DFT results

Calculations on ZrCoP in Pnma, #62 with r²SCAN yield an average Zr vibrational frequency ωav of 197 cm-1, an average Co vibrational frequency ωav of 204 cm-1 and an average P vibrational frequency ωav of 336 cm-1.
Calculations on RbKAuBi in P21/m with PBEsol yield a formation energy from the elements of -0.39 eV/atom.
Calculations on Ni3Ru2Ir4 in C2/m with r²SCAN yield a smallest iridium–iridium separation d_min of 2.55 Å, a nearest-neighbour Ni–Ir distance of 2.58 Å and a nearest-neighbour Ni–Ru distance of 2.59 Å.
Calculations on Sr2OTe in P4/nmm (at 2 GPa) with HSE06 yield a computed band gap of 2.75 eV.
With r²SCAN+rVV10, we obtain for KAc2PaSe6 in R3, #146 a nearest-neighbour Pa–Se distance of 2.78 Å, a nearest-neighbour Ac–Se distance of 3.04 Å and a nearest-neighbour K–Se distance of 3.13 Å.
Calculations on an O_S-Va_W pair in tungstenite (WS2) in P6_3/mmc, #194 with HSE06 (remark: O_S–v_W(-3) may not be converged) yield a net spin magnetic moment ms at defect charge -3 of 1 Bohr magnetons.
Calculations on BaRh2Sn in R-3m, #166 (-1.5% [0001] uniaxial strain) with r²SCAN+SOC yield a cell volume per atom of 25.0 Å3/atom.
Calculations on the Nb_Zr defect in Zr3SiO8 in I-42m, #121 (Wyckoff 4d, x = 0, y = 0.5, z = 0.25) with r²SCAN with HSE06 band edges yield a ZPL energy for hole capture by the 0 charge state of 3.89 eV, a relaxation energy E_rel (hole capture, initial charge 0) of 0.88 eV, an average phonon energy ⟨ħω⟩ for hole trapping at a defect of charge 0 of 84 meV, a S (Huang–Rhys, lower bound) for h⁺ capture at q = 0 of 10.4, a classical barrier ΔEb for non-radiative hole capture in the 0 charge state of 2.58 eV and an Eem (radiative h⁺ capture, initial charge 0) of 3.01 eV.
With r²SCAN+rVV10, we obtain for La5BiSb4 in Immm, #71 a Vzz at the Bi nucleus of -1.66 ×10²¹ V/m², a Bi-site field-gradient asymmetry parameter of 0.14, a magnitude of e²qQ/h at the Bi site of 17.0 MHz and a highest nuclear quadrupole resonance frequency of bismuth of 2.82 MHz.
With PBEsol, we obtain for AgCr2BiBr8 in I422, #97 (remark: not the ground state; doubtful) a harmonic mean of the directional hole effective masses of 5.939 m_e.
With r²SCAN, we obtain for Ti3PdO in I4/mcm, #140 a Vzz at the O nucleus of 1.10 ×10²¹ V/m², an O-site field-gradient asymmetry parameter of 0.00, a magnitude of e²qQ/h at the O site of 0.682 MHz and a highest nuclear quadrupole resonance frequency of oxygen of 0.205 MHz.
With r²SCAN, we obtain for La3ScSi2 in Immm, #71 a g(EF) of 0.74 per eV per atom.
With r²SCAN, we obtain for SrNiF4 in Cmcm, #63 a formation energy from the elements of -3.20 eV/atom.
Calculations on the (001) surface of Ba5B4O10F2 in C2/c (ending in 2 O over B and O) with r²SCAN yield a computed energy gap at the surface of 4.16 eV.
Calculations on Rb2BeGeCl6 in R3m, #160 with r²SCAN+rVV10 yield a basal-plane hole effective mass of 3.2 m_e and a c-axis hole effective mass of 2.0 m_e.
With r²SCAN, we obtain for TaFe4Rh in F-43m, #216 a logarithmic volume derivative of the magnetic moment of 1.02 and a bulk modulus (K) of 195 GPa.
Calculations on AuSn4As2 in P-1 with r²SCAN+rVV10 yield a shear modulus G of 16.7 GPa, a Young's modulus of 45.7 GPa, a Poisson's ratio (μ) of 0.37, a ρ of 7.71 g cm⁻³, a bulk modulus (K) of 58.1 GPa and an elastic anisotropy (universal index) of 0.59.
Calculations on Pt2Zn2Ga in P-3m1, #164 with r²SCAN yield a computed Eg (with SOC) of 0.00 eV.
With r²SCAN with HSE06 band edges, we obtain for IrSn on InGaP2(110) (remark: this method failed its lab check) an Ec − EF at the interface of 0.89 eV and an EF − Ev at the interface of 0.84 eV.
With PBEsol, we obtain for Ca2BiNbO6 in C2/m, #12 (-1% [010] uniaxial strain) a harmonic mean of the directional hole effective masses of 0.529 m_e, a total energy per atom referenced to zero strain of 0.746 meV per atom and a stress along the uniaxial loading direction (positive for tension) of -1.532 GPa.
Calculations on Li4CrPaO6 in C2, #5 with r²SCAN+U yield a shear modulus G of 45.0 GPa, a Young's modulus of 116 GPa, a Poisson's ratio (μ) of 0.30, a ρ of 5.49 g cm⁻³, a bulk modulus (K) of 90.7 GPa and an elastic anisotropy (universal index) of 2.0.
Calculations on A15 Nb3Au with vdW-DF2 yield a magnetic moment of 0.00 μ_B/atom.
Calculations on ZnBeS2 in Pmn2_1, #31 (calculated at 600 K) with r²SCAN yield an ω at 50% κph accumulation of 55 cm-1 and an ω at 90% κph accumulation of 170 cm-1.
With r²SCAN, we obtain for Sn3As2P in I4/mmm, #139 a cell volume per atom of 23.0 Å3/atom.
Calculations on MgRhAgGa in F-43m, #216 with PET-OMAD-S (machine-learned potential) yield a lowest ω_opt(Γ) (< 0 if imaginary) of 114.8 cm-1.
Calculations on NaSrCrF6 in P21/c with HSE06 yield an optical dielectric constant of 2.12, a RI of 1.46, a double refraction of 0.019, a R (below Eg) of 0.035 and an optical polarizability of 8.02 Å³ per formula unit.
With DD-RSH-CAM, we obtain for Fe on Cu's site in BaCu2O2 in I41/amd a (+2/+1) thermodynamic transition level above the valence band edge of 0.69 eV, a (+2/+1) thermodynamic transition level below the conduction band edge of 2.83 eV, a (+1/0) thermodynamic transition level above the valence band edge of 2.40 eV and a (+1/0) thermodynamic transition level below the conduction band edge of 1.12 eV.
With HSE06, we obtain for a Se_Si-Se_Si pair in Si-I a (+2/+1) thermodynamic transition level above the valence band edge of 0.76 eV, a (+2/+1) thermodynamic transition level below the conduction band edge of 0.38 eV, a (+1/0) thermodynamic transition level above the valence band edge of 1.00 eV and a (+1/0) thermodynamic transition level below the conduction band edge of 0.14 eV.
With r²SCAN+rVV10, we obtain for P-6m2 WN(0001) on Fd-3m HfMo2(111) an interface separation energy of 6.38 J/m^2, a minimum distance across the interface d_min of 2.51 Å and a V_CPD of 0.50 eV.
Calculations on Pb2WO5 in C2/m with r²SCAN yield a cell volume per atom of 17.6 Å3/atom.
With r²SCAN+rVV10, we obtain for CuS6Br2 in P-1, #2 a distance to the convex hull of 31 meV per atom, a cohesive energy Ec of 2.95 eV/atom and a ρ of 3.40 g cm⁻³.
With r²SCAN+rVV10, we obtain for the (100) surface of Rb3Tm2Cu4Br13 in Pn-3 (ending in Br (out of Rb3Br5) over 2 Cu, from the bulk band edges) (remark: 4f levels left out) an E_vac − E_CBM of 3.23 eV.